Calculated properties

We ran r2SCAN on the Mössbauer hyperfine parameters of 193Ir in double perovskite Nd2MgIrO6 and found that its isomer shift against Ir metal (Ir) is -1.03 mm/s.
When ZnTa2O6 (Imm2) is calculated with r2SCAN, the distance to the next valence band is 0.23 eV.
When ScPd5Ge (scandium palladium germanide) (P4/mmm, #123) is calculated with r2SCAN, the unscreened plasma energy of free electrons is 3.88 eV, the least unscreened plasma energy over polarisations is 3.72 eV, the interband onset is 0.46 eV, the sunlight absorbed by an opaque piece is 44 %, the daylight through a 10 nm film is 14 % and the width of hyperbolic range is 0.00 eV.
We ran r2SCAN on the La-Ru-Zn compound La3Ru3Zn8 (Immm, #71) (remark: metallic, and in good metals electrons carry most of the heat) and found that its bulk over shear modulus is 2.72, its longitudinal sound speed is 3.74 km/s, its transverse sound speed is 1.86 km/s, its mean sound speed is 2.08 km/s, its Debye temperature is 233 K and its minimum lattice thermal conductivity is 0.58 W/(m K).
When hexagonal FeInO3 (P63/mmc) is calculated with r²SCAN+U, the formation energy is -1.81 eV per atom.
When the point defect Sn_{Zn} in As4 Si1 Sn1 Zn2 (I-4, #82) (site 2a at 0 0 0) is calculated with DD-RSH-CAM, the transition level above valence band (+2/+1) is 1.28 eV, the transition level below conduction band (+2/+1) is 0.22 eV, the transition level above valence band (+1/0) is 1.33 eV and the transition level below conduction band (+1/0) is 0.17 eV.
We ran HSE06+SOC on SrGaSn (P63/mmc) and found that its undoped conductivity over relaxation time (300 K) is 80 ×10¹⁸ per Ω m s, its undoped conductivity over relaxation time (600 K) is 81 ×10¹⁸ per Ω m s and its undoped conductivity over relaxation time (900 K) is 81 ×10¹⁸ per Ω m s.
When Ta5Mo4Mn (P4/mmm) is calculated with r2SCAN, the interband ε2 (0.5 eV) is 67, the interband ε2 (0.75 eV) is 33, the interband ε2 (1 eV) is 36, the interband ε2 (1.25 eV) is 33, the interband ε2 (1.5 eV) is 21 and the interband ε2 (2 eV) is 18.
When the Hf-Pd-Co compound HfPd2Co (P4/mmm, #123) is calculated with PBEsol, the volume is 14.4 Å³ per atom.
We ran r²SCAN shifted to the HSE06 gap on CaBiO(CO3)F (Pcca) and found that its onset of direct absorption at 1 per μm is 5.15 eV, its calculated onset above band gap is 1.11 eV, its onset of direct absorption at 10 per μm is 5.54 eV, its direct absorption at 589 nm is 0.00 per μm and its efficiency of an ideal solar cell 0.5 μm thick by direct absorption is 0.0 %.
We ran PBEsol on Ga2AsBi (I-42d) and found that its bulk modulus is 53 GPa.
We ran r2SCAN on ScPt2In2 (Pmmn) and found that its interband ε2 (3 eV) is 9.6 and its interband ε2 (5 eV) is 7.3.
When O on P's site in Mg3Si6P8 (P4332) (site 24e at 0.11 0.14 0.38) is calculated with r²SCAN with HSE06 band edges, the emission width at 300 K (hole capture at charge -1) is 0.49 eV.
When MgScIrGe (magnesium scandium iridium germanide) (F-43m, #216) is calculated with r2SCAN, the volume is 16.0 Å³ per atom.
When the Zr-Rh-Pd-Al compound ZrRhPdAl (I-4m2, #119) is calculated with r2SCAN, the field gradient Vzz (Zr) is 0.36 ×10²¹ V/m², the field gradient's asymmetry (Zr) is 0.00, the quadrupole coupling size (Zr) is 1.51 MHz, the highest NQR line (Zr) is 0.454 MHz, the field gradient Vzz (Rh) is -6.28 ×10²¹ V/m² and the field gradient's asymmetry (Rh) is 0.00.
When Zn3CrN4 (Pmn21) is calculated with r2SCAN, the mean phonon frequency (Zn) is 175 cm-1, the mean phonon frequency (Cr) is 400 cm-1 and the mean phonon frequency (N) is 540 cm-1.
We ran HSE06 on KFe3F9 (Amm2) and found that its calculated least direct gap is 1.17 eV.
We ran r2SCAN on Sr2IrPdN2 (Pmmm) and found that its density is 7.450 g/cm³, its mean distance to the nearest neighbour is 2.165 Å, its lattice constant a is 3.741 Å, its lattice constant b is 3.895 Å, its lattice constant c is 7.678 Å and its mean distance from the Pd site to its 2 nearest neighbours is 1.948 Å.
When Li3ReH8 (lithium rhenium hydride) (Cm, #8) is calculated with HSE06, the calculated band gap is 3.41 eV.
When the Ag-In-Ga compound Ag5In2Ga2 (C2/m, #12) is calculated with r2SCAN, the permittivity at 633 nm (ε1) is -17 and the permittivity at 633 nm (ε2) is 23.
We ran r²SCAN+rVV10 on the (110) surface of LiBa3LaTeO8 (Cmcm) (remark: the crystal distorts in a learned potential) and found that its surface semilocal ionisation energy is 3.64 eV and its surface semilocal electron affinity is 0.33 eV.
When the Pd-Au-In compound Pd6AuIn (C2/m, #12) is calculated with r2SCAN, the shear modulus is 48.1 GPa, the Young's modulus is 132 GPa, the Poisson ratio is 0.37, the density is 12.5 g/cm³, the hydrostatic bulk modulus is 169 GPa and the universal anisotropy index is 1.2.
When chalcopyrite CdSnAs2 (I-42d) is calculated with AM05, the formation energy is -0.11 eV per atom. When CdSnAs2 (I-42d) is measured, the formation enthalpy is -60.7 kJ/mol.
We ran r2SCAN on C1 Sb1 Sc2 (P6_3/mmc, #194) and found that its field gradient Vzz (Sb) is -34.4 ×10²¹ V/m², its field gradient's asymmetry (Sb) is 0.00, its quadrupole coupling size (Sb) is 451 MHz and its highest NQR line (Sb) is 135 MHz.